{"formula": "tetragonal SrCuSn₃", "sg": "I4mm", "xc": "rSCAN", "volume of the conventional unit cell (Z = 2) [Å³]": 259.8}
{"formula": "Al2GeO5", "sg": "I41/amd", "xc": "HSE06", "unit cell volume (32 atoms) [Å³]": 341.4, "volume per atom [Å³]": 10.67}
{"formula": "CrMn2AlB4", "sg": "Pmmm", "xc": "r2SCAN", "unit cell volume [Å³]": 71.84, "number of formula units Z": 1}
{"formula": "Li16Mn7MoTe8O48", "sg": "R3", "xc": "HSE06", "cell volume (hexagonal axes, 240 atoms) [Å³]": 2285}